Compound; Symmetry; Case; Functional; Remark; Result; measured
GaMnNO; Pca21; -; r²SCAN; not the ground state; formation energy -1.25 eV/atom; -
calcium platinum selenide (Ca2PtSe); R-3m; -; evGW0@r²SCAN; -; theoretical smallest direct gap 1.586 eV; -
barium zinc silicide (BaZnSi); P-6m2; -; r²SCAN; -; "plasma frequency 1.30 eV; rms Fermi velocity 2.51 ×10⁵ m/s; resistivity times mean free path 103 ×10⁻¹⁶ Ω m²; lowest plasma frequency 0.76 eV; highest plasma frequency 1.49 eV; resistivity times mean free path along best axis 89.0 ×10⁻¹⁶ Ω m²"; -
B2Cu2O6Sr; I4/mcm; -; r²SCAN; -; "energy above hull 35 meV/atom; cohesive energy 5.65 eV/atom; density 4.08 g/cm³"; B2Cu2O6Sr (tetragonal, I-42m): density = 4.1 g/cm³
CuFO2Sr2; R-3m; -; r²SCAN; -; "bulk over shear modulus 3.57; longitudinal sound speed 4.33 km/s; transverse sound speed 1.96 km/s; mean sound speed 2.20 km/s; Debye temperature 249 K; minimum lattice thermal conductivity 0.66 W/(m K)"; -
hcp CrH; -; -; vdW-DF3-opt2; -; "lattice constant a 2.658 Å; lattice constant c 4.320 Å"; a = 2.727 Å (hcp)
Sc5Se4S; R-3m; (01-18) surface; r²SCAN; -; surface energy 0.83 J/m2; -
stishovite (SiO2); P42/mnm; Pb substituting for Si, 1 in 16; LDA; doubtful: it includes the strain energy of another functional's geometry; substitution energy 9.77 eV; -